hexagonal AlSeF in P-6m2, hexagonal; r²SCAN+rVV10; unit-cell volume (Z = 1) 55.98 Å³
ScHfN2 in R-3m; r²SCAN; unit cell volume (hexagonal axes) 137.6 Å³; number of atoms in the cell 12
RhCuTe4 in P2/m; SevenNet-l3i5 (machine-learned potential); volume of the unit cell (6 atoms) 151.2 Å³
SrMgSnSe4 in Fdd2; B3LYP; unit cell volume 6944 Å³; number of atoms in the cell 224
GdSc3(BO3)4 in R32; r²SCAN; unit-cell volume (hexagonal axes) 652.2 Å³; number of formula units Z 3
WVSiN in Pmm2; GGA-PBEsol; unit cell volume 47.88 Å³; number of formula units Z 1
orthorhombic HfNiGe in Pnma, orthorhombic; r²SCAN; unit-cell volume 180.9 Å³; number of formula units Z 4
Sb4Te3 in R-3m; r²SCAN+rVV10; unit cell volume (hexagonal axes) 1352 Å³; number of atoms in the cell 42
cubic Ba2ZrTiO6 in Fm-3m, cubic; PBE+U; unit-cell volume 566.7 Å³; number of formula units Z 4
tetragonal SrSnZr2O6 in P4/mmm, tetragonal; MACE-MPA-0 (machine-learned potential); unit-cell volume (10 atoms) 147.3 Å³
orthorhombic GaAl3P2As2 in Amm2, orthorhombic; PET-OMat-S+D3(BJ) (machine-learned potential); unit cell volume 343.4 Å³; number of formula units Z 2
hexagonal Ba2Zn2Sb2O in P63/mmc, hexagonal; r²SCAN+rVV10; unit cell volume (Z = 2) 365.4 Å³; volume per atom 26.10 Å³
orthorhombic PtAuCuZn in Pmmm, orthorhombic; rev-vdW-DF2; cell volume (Z = 1) 58.06 Å³
monoclinic InSb3Te6 in P21/m, monoclinic; r²SCAN+rVV10; unit cell volume 682.6 Å³; number of atoms in the cell 20
rhombohedral La6IrO12 in R-3, rhombohedral; SevenNet-l3i5 (machine-learned potential); unit cell volume (hexagonal axes) 924.3 Å³; number of atoms in the cell 57
tetragonal K2TiMoO6 in I4mm, tetragonal; r²SCAN; unit cell volume 250.4 Å³; number of formula units Z 2; volume per atom 12.52 Å³
BiSbTe2 in P3m1; PBE+D3(BJ); unit cell volume (Z = 3) 388.8 Å³
LaYNiCu in Amm2; MACE-MPA-0 (machine-learned potential); volume of the conventional unit cell 179.6 Å³; number of formula units Z 2
trigonal AgRh2Ir3Sb4Te2Se6 in P-3, trigonal; LDA; volume of the conventional unit cell 724.0 Å³; number of formula units Z 2; volume per atom 20.11 Å³
tetragonal SrRu2GeAs in I4mm, tetragonal; HSE; cell volume 189.6 Å³; number of atoms in the cell 10
Fe3Co2Si3 in P63/mcm; r²SCAN; volume of the unit cell 177.8 Å³; number of atoms in the cell 16
rhombohedral SrPd4Cu2Ga in R-3m, rhombohedral; r²SCAN; unit-cell volume (hexagonal axes) 411.8 Å³; number of atoms in the cell 24
rhombohedral BiInS2 in R-3m, rhombohedral; r²SCAN+rVV10; conventional cell volume (hexagonal axes) 307.0 Å³; number of formula units Z 3
tetragonal RbLiZnSe2 in I-4m2, tetragonal; r²SCAN; unit cell volume (Z = 2) 243.9 Å³
D022 HfGa3 in I4/mmm, tetragonal; r²SCAN; unit cell volume (8 atoms) 134.3 Å³; volume per atom 16.79 Å³
SrSe2 in I4/mcm; r²SCAN; conventional cell volume 334.1 Å³; number of formula units Z 4; volume per atom 27.84 Å³
orthorhombic LaIrPb2 in Cmcm, orthorhombic; HSE; volume of the unit cell (Z = 4) 429.3 Å³
WN in Cm; r²SCAN; unit cell volume 87.10 Å³; number of atoms in the cell 8
tetragonal CaPbTe2 in P4/nmm, tetragonal; r²SCAN+rVV10; cell volume V 266.0 Å³; number of formula units Z 2; volume per atom 33.25 Å³
tetragonal LiAcBi2Te in P4/nmm, tetragonal; LDA; cell volume V (Z = 2) 290.2 Å³
monoclinic NaLa2TlSeS3 in Pm, monoclinic; r²SCAN; cell volume V (Z = 1) 229.1 Å³
B2 TiRu; PET-MAD-S 1.6 (machine-learned potential); conventional cell volume (Z = 1) 29.03 Å³